According to LDA, a neutral In vacancy (site 5 of 5) in In12SnBi3 intermetallic (P4/mmm, No. 123) (pure-element reservoirs, 32-atom supercell) (remark: doubtful: it includes the strain energy of another functional's geometry) has a formation enthalpy of 0.32 eV.

According to r2SCAN, PdPtSi (palladium platinum silicide) (P-62m, No. 189) has an absorption cross section per unit volume of a small sphere in water from 400 to 700 nm of 15 μm²/μm³ and an absorption cross section per unit volume of a small sphere in water from 700 to 1350 nm of 3.3 μm²/μm³.

According to r2SCAN+rVV10, Ba4Rh2AgZn intermetallic (P-6m2, No. 187) has an interband part of Im ε(ω) at a photon energy of 0.5 eV of 47, an interband part of Im ε(ω) at a photon energy of 0.75 eV of 33, an interband part of Im ε(ω) at a photon energy of 1 eV of 21, an interband part of Im ε(ω) at a photon energy of 1.25 eV of 12, an interband part of Im ε(ω) at a photon energy of 1.5 eV of 10 and an interband part of Im ε(ω) at a photon energy of 2 eV of 13.

At the r2SCAN level, PtRuO4 (platinum ruthenium oxide) (Cmmm, No. 65) shows a color coordinate L* of 65, an a* (CIELAB colour) of -1, a CIELAB b* of 0.00 and a C*ab of 1.

According to r2SCAN, MgNb2Co2 intermetallic (P4/mbm, No. 127) has a shear elastic modulus of 69.8 GPa, a Young's modulus E of 181 GPa, a transverse contraction ratio of 0.29, a calculated density of 7.17 g/cc, a bulk modulus −V(∂P/∂V) of 147 GPa and a universal anisotropy factor AU of 0.27.

According to BEEF-vdW, Ta2NbC3 (tantalum niobium carbide) (P4/nmm, No. 129) has a formation enthalpy of -0.62 eV per atom.

According to r2SCAN+rVV10 shifted to the HSE06 gap, CmBr2 (P63/mmc) has a calculated energy difference ΔE (absorption onset minus band gap) of 0.88 eV, a threshold energy for direct absorption of 10 per micrometer of 2.82 eV, a direct absorption coefficient at 589 nm of 0.19 per μm and a theoretical maximum power conversion efficiency of a 0.5 μm thick solar cell from direct absorption of 12.2 %.

According to r2SCAN, Sc2RhAu (P4/mmm) has a N(EF) including spin-orbit coupling of 0.59 per eV per atom.

According to r2SCAN, Sc6RhSe2 (scandium rhodium selenide) (P-62m, No. 189) has an interband part of Im ε(ω) at a photon energy of 3 eV of 11 and an interband part of Im ε(ω) at a photon energy of 5 eV of 7.3.

According to the study of a defect (r2SCAN+rVV10, against HSE06's band edges), a substitutional Ge impurity at the Se site in Mg4CdSe5 (magnesium cadmium selenide) (P3m1, No. 156) has an E_f(defect) at EF = (EV + EC)/2 for the most favorable chemical potentials of 2.79 eV.

At the r2SCAN level, In4P2AsSb (I-4, No. 82) shows a hole effective mass (harmonic mean over directions) of 0.086 m_0, an isotropic shear modulus μ (Hill approximation) of 29.65 GPa, a VRH-averaged elastic modulus E of 76.01 GPa, a stiffness matrix element C11 of 84.25 GPa and a stiffness matrix element C12 of 44.82 GPa.

At the r2SCAN level, Rb2In3 intermetallic (I4/mmm, No. 139) shows a bulk/shear modulus ratio of 1.56, a longitudinal wave speed cL of 2.82 km/s, a shear sound velocity of 1.66 km/s, a mean sound velocity vm of 1.84 km/s, a TD of 163 K and a minimum phonon thermal conductivity of 0.30 W/m-K.